Q: What does r²SCAN give for InNTi$_2$ (space group R-3m, rhombohedral) (remark: doubtful: two programs disagree under PBEsol)?
A: The bare in-plane plasma frequency ω$_p$,ab is 3.241 eV, the direction-averaged ρλ is 16.49 10⁻¹⁶ Ω m² and the product of resistivity and electron mean free path in the ab plane is 18.46 10⁻¹⁶ Ω m².